According to r²SCAN+rVV10, Cr1 Cs1 P2 S1 Se6 (No. 5) has a formation energy of -0.6 eV per atom.
According to r²SCAN, F1 N2 Ti2 (No. 139) has a plasma frequency of 4.33 eV, a rms Fermi velocity of 4.43 ×10⁵ m/s, a resistivity times mean free path of 12.5 ×10⁻¹⁶ Ω m², a lowest plasma frequency of 2.65 eV, a highest plasma frequency of 4.95 eV and a resistivity times mean free path along best axis of 10.4 ×10⁻¹⁶ Ω m².
At the r²SCAN level, Pd₆ZnBi intermetallic (No. 123) shows a volume of 16 Å³ per atom.
At the PET-OMat-S (machine-learned potential) level, Ir₄Co intermetallic (No. 166) (remark: without LO-TO splitting) shows a highest zone-center phonon of 256 cm⁻¹.
In the lab, YScO3 (cubic sesquioxide, Ia-3) shows a thermal conductivity of 4.1 W/(m K) (single crystal, undoped). At the r²SCAN level, orthorhombic perovskite YScO₃ (at 300 K) shows a lattice thermal conductivity (a) of 3.8 W/(m K), a lattice thermal conductivity (b) of 3.6 W/(m K) and a lattice thermal conductivity (c) of 3.6 W/(m K).
At the TASK level, Ta on the W site (Ta(W)) in strontium calcium tungsten nitride (Sr₂CaWN₄) (No. 31) (1 in 4) shows a calculated widest gap near the Fermi level of 3.365 eV and a calculated gap between filled and empty levels of 0.051 eV.
According to r²SCAN, strontium palladium iridium oxide (Sr₂PdIrO₆) (No. 12) (at 600 K) has a lattice thermal conductivity within one 100 nm grain (a) of 1.7 W/(m K), a lattice thermal conductivity within one 100 nm grain (b) of 2.5 W/(m K) and a lattice thermal conductivity within one 100 nm grain (c) of 2.9 W/(m K).
At the r²SCAN+rVV10 level, gold osmium bromide (AuOsBr₆) (No. 12) shows a distance to the next valence band of its spin of 0.00 eV.
According to r²SCAN, MnRhPt₆ intermetallic (No. 123) has a states at Fermi level with spin-orbit coupling of 1.19 per eV per atom and a cohesive energy with spin-orbit coupling of 5.16 eV/atom.
At the r²SCAN level, scandium ruthenium antimonide (Sc₆RuSb₂) (No. 189) shows a log moment slope with log volume of 1.21 and a hydrostatic bulk modulus of 80.8 GPa.
According to GGA-PBEsol, InGa4P5 (I-4m2) (on the lattice of InGa4As5) has a lowest optical phonon at the zone centre (negative if imaginary) of 63.16 cm⁻¹.
At the optB88-vdW level, Nb₅Mn intermetallic (No. 123) (+2% uniaxial strain along [100], other dimensions held) shows a density of states within about 0.2 eV of the Fermi level of 1.000 states/eV per atom.
According to r²SCAN, In1 N4 P1 Zn2 (No. 31) has an elastic constant (C11) of 313 GPa, an elastic constant (C12) of 136 GPa, an elastic constant (C13) of 109 GPa, an elastic constant (C22) of 287 GPa, an elastic constant (C23) of 92.9 GPa and an elastic constant (C33) of 356 GPa.
Experiment gives TlInSe2 (I4/mcm) a band gap of 1.2 eV (indirect). According to HSE, thallium indium selenide (TlInSe₂) (No. 122) has a calculated band gap of 2.4 eV.
At the r²SCAN level, europium gadolinium osmium oxide (Eu₂GdOsO₆) (No. 148) shows a magnetisation of 1.52 T.
According to r²SCAN, the 193Ir Mössbauer spectrum of Mg₆IrBi₂ intermetallic (No. 189) has an isomer shift against Ir metal (Ir) of 0.74 mm/s.
According to r²SCAN, Sr2RhSn8 (P4/mmm) has a states at the Fermi level of 0.24 per eV per atom.
At the r²SCAN level, Ba₂In₁₅Bi₂ intermetallic (No. 166) shows a resistivity times mean free path along worst axis of 21.0 ×10⁻¹⁶ Ω m².
According to HSE06 + spin-orbit coupling, InₓGa₁₋ₓAs (x = 0.4375)/InP on a (001) InP substrate has an electron barrier from the first layer into the second of 0.303 eV, a hole barrier from the first layer into the second of 0.454 eV, a calculated first layer's gap of 0.627 eV and a calculated second layer's gap of 1.38 eV.
At the r²SCAN level, Mg₃Au intermetallic (No. 185) shows an interband ε2 (0.5 eV) of 53, an interband ε2 (0.75 eV) of 35, an interband ε2 (1 eV) of 31, an interband ε2 (1.25 eV) of 33, an interband ε2 (1.5 eV) of 37 and an interband ε2 (2 eV) of 22.
At the r²SCAN+U level, lithium manganese indium chloride (LiMnInCl₆) (No. 102) shows an energy above hull of 22 meV/atom and a density of 3.13 g/cm³.
According to r²SCAN, IrPtB (P21/m) has a permittivity at 633 nm (ε1) of -11 and a permittivity at 633 nm (ε2) of 18.
At the r²SCAN+rVV10 level, Au3InBi2 (Cmcm) shows a formation energy of -0.1 eV per atom.
According to r²SCAN, Hf2Nb3TiC6 (C2/m) has a formation energy of -0.9 eV per atom.